First-principles data

1. Ag2AtF·H2O [P2_1, No. 4]: r²SCAN+rVV10 shifted to the HSE06 gap refractive index at long wavelengths 2.31, electronic permittivity 5.33, refractive index at 589 nm 2.56, birefringence at long wavelengths 0.409, birefringence at 589 nm 0.643, onset of direct absorption at 1 per μm 1.53 eV
2. NaCuThTe3 [Cmcm]: r²SCAN+rVV10 shifted to the HSE06 gap refractive index at long wavelengths 2.87, electronic permittivity 8.25, refractive index at 589 nm 3.44, birefringence at long wavelengths 0.181, birefringence at 589 nm 0.176, onset of direct absorption at 1 per μm 1.89 eV
3. K2TlSmI6 [R3]: r²SCAN+rVV10 shifted to the HSE06 gap refractive index at long wavelengths 1.95, electronic permittivity 3.80, refractive index at 589 nm 2.04, birefringence at long wavelengths 0.013, birefringence at 589 nm 0.013, Abbe number 15
4. C9H14BrNO [Cc]: r²SCAN+rVV10 shifted to the HSE06 gap refractive index at long wavelengths 1.72, electronic permittivity 2.96, refractive index at 589 nm 1.75, birefringence at long wavelengths 0.134, birefringence at 589 nm 0.158, Abbe number 34
5. TlBa2LaF8 [I-4m2]: r²SCAN shifted to the HSE06 gap refractive index at long wavelengths 1.60, electronic permittivity 2.57, refractive index at 589 nm 1.62, birefringence at long wavelengths 0.001, birefringence at 589 nm 0.002, Abbe number 53
6. RbYSeS [P6_3mc, No. 186]: r²SCAN+rVV10 shifted to the HSE06 gap refractive index at long wavelengths 2.19, electronic permittivity 4.81, refractive index at 589 nm 2.31, birefringence at long wavelengths 0.082, birefringence at 589 nm 0.109, Abbe number 14
7. CeZrGe2O8 [I-4m2, No. 119]: r²SCAN shifted to the HSE06 gap refractive index at long wavelengths 2.01, electronic permittivity 4.04, refractive index at 589 nm 2.07, birefringence at long wavelengths 0.033, birefringence at 589 nm 0.028, Abbe number 21
8. NaLi2CuBr4 [I-42m]: r²SCAN+rVV10 shifted to the HSE06 gap refractive index at long wavelengths 1.70, electronic permittivity 2.90, refractive index at 589 nm 1.73, birefringence at long wavelengths 0.008, birefringence at 589 nm 0.009, Abbe number 35
9. Li2BaPa2O7 [I4/mmm, No. 139]: r²SCAN shifted to the HSE06 gap with spin–orbit coupling refractive index at long wavelengths 1.92, electronic permittivity 3.69, refractive index at 589 nm 1.96, birefringence at long wavelengths 0.046, birefringence at 589 nm 0.048, Abbe number 38
10. CaLaPS [R3m, No. 160]: r²SCAN+rVV10 shifted to the HSE06 gap refractive index at long wavelengths 2.74, electronic permittivity 7.52, refractive index at 589 nm 3.41, birefringence at long wavelengths 0.096, birefringence at 589 nm 0.110, onset of direct absorption at 1 per μm 1.83 eV
11. ZnTlSb [Pnma, No. 62]: r²SCAN shifted to the HSE06 gap with spin–orbit coupling refractive index at long wavelengths 6.23, electronic permittivity 38.8, refractive index at 589 nm 5.78, birefringence at long wavelengths 1.111, birefringence at 589 nm 0.988, onset of direct absorption at 1 per μm 0.51 eV
12. CsCl2F [P4/mmm, No. 123]: r²SCAN+rVV10 shifted to the HSE06 gap refractive index at long wavelengths 1.73, electronic permittivity 3.00, refractive index at 589 nm 1.79, birefringence at long wavelengths 0.633, birefringence at 589 nm 0.743, onset of direct absorption at 1 per μm 4.53 eV